Calculations on shandite-type Sn$_2$Ni$_3$S$_2$ (No. 166) with r²SCAN+rVV10 yield a volumetric mass density of 7.08 g/cm3, a formation energy with respect to competing phases of 3 meV atom⁻¹, an atomization energy per atom of 4.39 eV/atom and a D(E$_F$) of 0.40 per eV per atom. As measured, it has a density of 6.97 g/cm³ (rhombohedral, calculated from X-ray cell). With r²SCAN+rVV10, we obtain for NiIn2S4 (P-3m1) a volumetric mass density of 4.44 g/cm3, a formation energy with respect to competing phases of 59 meV atom⁻¹ and an atomization energy per atom of 3.85 eV/atom. In experiments on NiIn2S4 (spinel, Fd-3m), the density is 4.71 g/cm³ (298 K). With r²SCAN, we obtain for K3ZrBBr10 (R3c) a volumetric mass density of 3.06 g/cm3, a formation energy with respect to competing phases of 19 meV atom⁻¹ and an atomization energy per atom of 3.37 eV/atom. Calculations on AlBe$_3$AgS$_5$ (No. 157) with r²SCAN yield a volumetric mass density of 3.31 g/cm3, a formation energy with respect to competing phases of 34 meV atom⁻¹ and an atomization energy per atom of 4.33 eV/atom. With r²SCAN+D4, we obtain for ZrCl3 (Cmcm) a volumetric mass density of 3.31 g/cm3 and a formation energy with respect to competing phases of 54 meV atom⁻¹. Measurements on ZrCl3 (phase not stated) find a density of 3 g/cm³ (291 K). With r²SCAN, we obtain for NbTbO$_4$ (No. 12) a volumetric mass density of 6.56 g/cm3 and a formation energy with respect to competing phases of 252 meV atom⁻¹. Calculations on Ba2CuTcO6 (Fm-3m) with r²SCAN yield a volumetric mass density of 6.67 g/cm3, an atomization energy per atom of 5.22 eV/atom and a D(E$_F$) of 0.63 per eV per atom. With r²SCAN, we obtain for C11b MoSi$_2$ a volumetric mass density of 6.30 g/cm3, a formation energy with respect to competing phases of -147 meV atom⁻¹, an atomization energy per atom of 5.45 eV/atom and a D(E$_F$) of 0.07 per eV per atom. Experimentally, it has a density of 6.31 g/cm³ (given as specific gravity). With r²SCAN+D4, we obtain for N$_2$H$_4$As$_4$S$_4$ (No. 5) a volumetric mass density of 2.92 g/cm3 and a formation energy with respect to competing phases of 103 meV atom⁻¹. Calculations on SnLiN (No. 186) with optB86b-vdW yield a volumetric mass density of 5.11 g/cm3 and a formation energy with respect to competing phases of 31 meV atom⁻¹. With r²SCAN, we obtain for BeKB$_3$N$_4$ (No. 5) a volumetric mass density of 1.87 g/cm3, a formation energy with respect to competing phases of 13 meV atom⁻¹ and an atomization energy per atom of 5.94 eV/atom. Calculations on N$_2$H$_4$Se$_4$Br$_4$ (No. 2) with r²SCAN+D4 yield a volumetric mass density of 3.61 g/cm3 and a formation energy with respect to competing phases of 177 meV atom⁻¹. Calculations on SrMgSi (Pnma) with r²SCAN+rVV10 yield a volumetric mass density of 3.08 g/cm3, a formation energy with respect to competing phases of 9 meV atom⁻¹ and an atomization energy per atom of 3.34 eV/atom. With r²SCAN, we obtain for ZnAuVO4 (No. 82) a volumetric mass density of 5.88 g/cm3, a formation energy with respect to competing phases of 205 meV atom⁻¹ and an atomization energy per atom of 4.57 eV/atom. Calculations on Nb$_3$Pb$_2$RbO$_{10}$ (No. 7) with r²SCAN yield a volumetric mass density of 6.51 g/cm3, a formation energy with respect to competing phases of 3 meV atom⁻¹ and an atomization energy per atom of 5.87 eV/atom. Calculations on WNiIr (Imm2) with r²SCAN yield a volumetric mass density of 17.81 g/cm3, an atomization energy per atom of 6.78 eV/atom and a D(E$_F$) of 0.62 per eV per atom. With r²SCAN, we obtain for PtZrLuLi (No. 216) a volumetric mass density of 10.09 g/cm3, an atomization energy per atom of 4.91 eV/atom and a D(E$_F$) of 0.37 per eV per atom. Calculations on CrBSe$_3$ (No. 176) with GGA-PBE yield a volumetric mass density of 4.97 g/cm3, a formation energy with respect to competing phases of 113 meV atom⁻¹ and an atomization energy per atom of 3.88 eV/atom. Calculations on PdOsTi$_2$ (No. 221) with GGA-PBE yield a volumetric mass density of 10.61 g/cm3, a formation energy with respect to competing phases of 51 meV atom⁻¹, an atomization energy per atom of 6.24 eV/atom and a D(E$_F$) of 1.02 per eV per atom. With r²SCAN, we obtain for Fe2P-type BaCl$_2$ a volumetric mass density of 3.92 g/cm3, a formation energy with respect to competing phases of 7 meV atom⁻¹ and an atomization energy per atom of 4.49 eV/atom. Measurements on BaCl2 (Pnma) find a density of 3.9 g/cm³ (given as relative density) and a cohesive energy of 1282 kJ/mol, or 4.429 eV per atom (298.15 K, enthalpy of atomisation at 298 K). Calculations on β-BiCsS$_2$ (No. 14) with r²SCAN+rVV10 yield a volumetric mass density of 4.88 g/cm3, a formation energy with respect to competing phases of 54 meV atom⁻¹ and an atomization energy per atom of 3.25 eV/atom. With r²SCAN+U+rVV10, we obtain for VRb$_2$Cl$_6$ (No. 139) a volumetric mass density of 3.07 g/cm3 and a formation energy with respect to competing phases of -52 meV atom⁻¹. Calculations on Be$_3$Ir$_2$Os$_3$B (No. 38) with r²SCAN yield a volumetric mass density of 16.48 g/cm3, an atomization energy per atom of 6.52 eV/atom and a D(E$_F$) of 0.47 per eV per atom. Calculations on KVNiAs2 (I-4m2) with GGA-PBE yield a volumetric mass density of 4.64 g/cm3, a formation energy with respect to competing phases of -30 meV atom⁻¹, an atomization energy per atom of 3.87 eV/atom and a D(E$_F$) of 0.59 per eV per atom.